Sr2RuPt3Si4 (space group P-4m2) by WC -> formation energy per atom -0.94 eV/atom
Nb4CrRu3 (space group P4/mmm) by r2SCAN meta-GGA -> ħω_p 4.36 eV, Fermi-surface rms average of v_F 3.71 ×10⁵ m/s, ρ_0λ product 10.9 ×10⁻¹⁶ Ω m², lowest Drude plasma frequency 3.55 eV, max. plasma freq. 4.72 eV, resistivity–mean free path product along the best axis 9.53 ×10⁻¹⁶ Ω m²
Ba₂SnSb₂ (space group Cmc2₁) by r2SCAN+rVV10 -> EFG V_zz (Sn) -13.9 ×10²¹ V/m², quadrupole asymmetry parameter for tin 0.04
BaZn₄S₅ (space group P2₁3) by HSE06 hybrid DFT -> computed minimum direct band gap 3.14 eV
La₂Ag₃Al₅ (space group Ibam) by r2SCAN meta-GGA -> C11 116 GPa, C12 67.2 GPa, C13 58.5 GPa, C22 125 GPa, C23 55.9 GPa, C33 125 GPa
Ra₂CrNpO₆ (space group Fm-3m) by HSE06 hybrid DFT -> maximum absolute local magnetic moment on Cr (atomic-sphere integration) 2.49 Bohr magnetons, maximum absolute local magnetic moment on Np (atomic-sphere integration) 1.82 Bohr magnetons
AuNiS₂ (space group P2/c) by r2SCAN meta-GGA -> crystallographic density D_x 7.835 g/cc, mean distance to the closest neighbouring atom 2.286 Å, length of lattice vector a 6.817 Å, cell length b 3.405 Å, lattice parameter c 5.880 Å, interaxial angle β in the conventional cell 96.80 deg
Ta5Mn4Ru (space group P4/mmm) by r2SCAN meta-GGA -> shear elastic modulus 126 GPa, tensile modulus 326 GPa, lateral contraction ratio ν 0.29, crystallographic density D_x 14.1 g/cc, inverse volume compressibility 259 GPa, A^U 0.35
SrMgCdH₆ (space group P312) by DFT (PBEsol) -> computed band gap E_g 1.76 eV
Y2TaIr4Ga3 (space group P-4m2) by r2SCAN meta-GGA -> EFG V_zz (Y) 0.78 ×10²¹ V/m², quadrupole asymmetry parameter for yttrium 0.72, quadrupole asymmetry parameter for tantalum 0.00
Cu3Zn3Ga (space group Cmmm) by r2SCAN meta-GGA -> ε_2 at 3 eV excluding the intraband (Drude) term 12, ε_2 at 5 eV excluding the intraband (Drude) term 5.8
clinoenstatite (magnesium metasilicate), n-type conduction by r2SCAN with spin–orbit coupling -> Seebeck coefficient at 300 K and a carrier concentration of 1e+18 cm⁻³ -388 uV/K, Seebeck coefficient at 300 K and a carrier concentration of 1e+19 cm⁻³ -198 uV/K, Seebeck coefficient at 300 K and a carrier concentration of 1e+20 cm⁻³ -61 uV/K
AlSiO3(OH) (space group P21/c), at 300 K by r2SCAN meta-GGA -> lattice thermal conductivity along the a axis 12 W/m·K, LTC along the b-axis 13 W/m·K, κ_lat (c axis) 21 W/m·K
Tl₃BSe₃ (space group P2₁/m), Se vacancy (V(Se)), Wyckoff position 4f (0.25, 0.58, 0.17), growth conditions most favorable for the defect by r2SCAN+rVV10 with HSE06 band edges (remark: further charges may be stable) -> formation energy in the +2 charge state with the Fermi level at the valence band maximum 0.84 eV, formation energy in the +1 charge state with the Fermi level at the valence band maximum 1.84 eV, formation energy in the 0 charge state with the Fermi level at the valence band maximum 2.80 eV
Ra₂Cd₂P₃ (space group C2/m) by r2SCAN+rVV10 -> P–P nearest-neighbor distance 2.27 Å, nearest-neighbour Cd–P distance 2.64 Å, nearest-neighbour Ra–P distance 3.27 Å
CaPbCr2O8 (space group P-3m1) by r2SCAN meta-GGA -> EFG V_zz (Cr) 0.98 ×10²¹ V/m², quadrupole asymmetry parameter for chromium 0.00, magnitude of C_Q(Cr) 3.55 MHz, highest Cr NQR frequency 1.78 MHz
Ba₂PdPtBi₄ (space group Amm2) by r2SCAN+rVV10 -> nearest-neighbour Pd–Bi distance 2.72 Å, nearest-neighbour Pt–Bi distance 2.73 Å, nearest-neighbour Ba–Bi distance 3.66 Å
Bi₁₀Te₃ (space group R-3m) by r2SCAN+D4 -> shear elastic modulus 17 GPa, tensile modulus 43 GPa
LiPdH (space group P4/mmm) by r2SCAN meta-GGA -> volume 10.1 Å^3/atom
Hf₅TiC₆ (space group C2/m) by HSE06 hybrid DFT -> computed band gap E_g 0.00 eV
Pt₇ZnSi₂ (space group I4/mmm) by r2SCAN meta-GGA -> formation energy per atom -0.62 eV/atom
LaAs₅ (space group P2₁/m), neutral As vacancy (V(As)) (3-fold site), cell size N_atoms = 36 by DFT (PBEsol) (remark: doubtful: a label or description may not fit the structure that was computed) -> density of states within about 0.4 eV of the Fermi energy 0.220 states/eV per atom
pyrite-type GeN₂, temp. 300 K by r2SCAN meta-GGA -> frequency at 50% cumulative lattice thermal conductivity for 100 nm grains 182 cm⁻¹, frequency at 90% cumulative lattice thermal conductivity for 100 nm grains 363 cm⁻¹
FrSO₃F (space group P2₁/c) by r2SCAN meta-GGA -> ΔE_hull 0.0 meV per atom, crystallographic density D_x 4.50 g/cc, DFT+SOC formation energy -1.963 eV/atom